Simulation summary

r²SCAN run on stibnite-type Bi2S3 finished: unit-cell volume (Z = 4) = 521.2 Å³
PBE run on CaMg2N2 (P-3m1) finished: unit-cell volume = 66.95 Å³, number of atoms in the cell = 5
HSE06+D3(BJ) run on TiSSe (P3m1) finished: unit-cell volume (Z = 4) = 234.0 Å³
SevenNet-l3i5 (machine-learned potential) run on Ca2AuO2Cl (R-3m) finished: unit-cell volume (hexagonal axes) = 349.4 Å³, number of atoms in the cell = 18